1. C18H28N2O2 (P-1, no. 2): r²SCAN+rVV10 elastic stiffness C45 3.3 GPa, elastic stiffness C46 2.4 GPa, elastic stiffness C56 4.8 GPa
2. LaPd2Si (Cmcm, no. 63): DFT (r2SCAN) mass density 7.85 g/cm^3, E_hull (compound itself excluded from the hull) -9 meV/atom, N(EF) 0.54 per eV per atom
3. CsMg4Pb2 (R-3m, no. 166): DFT (r2SCAN) real part of the dielectric function at 633 nm 3.4, optical dielectric constant (imaginary part, 633 nm) 21
4. Sc4Au3Cu (P4/mmm, no. 123), under biaxial strain of +1.5% in the (001) plane, other dimensions fixed: DFT (r2SCAN) average nearest-neighbor distance 2.923 Å, minimum distance from Cu to its nearest neighbors 2.880 Å, maximum first-shell Cu–neighbour separation r_max 2.880 Å
5. Cs3Cu2I5 (Pnma, no. 62): r²SCAN+rVV10 average atomic basin volume of cesium from Bader analysis 40.0 Å3, average atomic basin volume of copper from Bader analysis 16.0 Å3, average atomic basin volume of iodine from Bader analysis 51.5 Å3
6. CaLuO(BO3) (Pnma), at 300 K: DFT (r2SCAN) median phonon group velocity (heat-carrying modes, κ_max direction) 2.5 km s⁻¹, median lifetime of heat-carrying phonons along the direction of highest thermal conductivity 3.1 ps
7. Sc2TeSe2 (Immm), electrons: r²SCAN+SOC (remark: The undoped crystal's own electrons and holes change the coefficient by 10 μV/K or more up to 10¹⁹ per cm³ at 900 K, and the second set's often at heavier doping and lower temperature too. Those values hang on the gap, and on giving electrons and holes the same relaxation time. r2SCAN usually makes a gap too narrow. HSE06 gives these bands a gap of 1.16 eV) (PF/τ)_max (300 K) 14 ×10¹⁰ W/(m K² s), (PF/τ)_max (600 K) 36 ×10¹⁰ W/(m K² s), (PF/τ)_max (900 K) 63 ×10¹⁰ W/(m K² s)
8. CoRh4Ga5 (P4/mmm): DFT (r2SCAN) ΔEf -0.62 eV per atom
9. Ba3PtGa2 (C2/c): DFT (r2SCAN) ΔEf -0.63 eV per atom
10. KMg2GaO4 (I-42m): hybrid DFT (HSE06) theoretical E_gap 4.48 eV
11. Na2AuBi (Cmcm), electrons: HSE06+SOC thermopower at 300 K for a doping level of 1e+18 cm⁻³ -422 uV/K, thermopower at 300 K for a doping level of 1e+19 cm⁻³ -228 uV/K, thermopower at 300 K for a doping level of 1e+20 cm⁻³ -72 uV/K, thermopower at 300 K for a doping level of 1e+21 cm⁻³ -29 uV/K
12. alpha-quartz SiO2 (P3_221, no. 154), S–vacancy complex (S_O–V_O): DFT (r2SCAN) (remark: S_O–v_O(-2) has rearranged away from the named sites; the host may rearrange around S_O–v_O(-2)) transition level ε(-1/-2) measured from the VBM 6.94 eV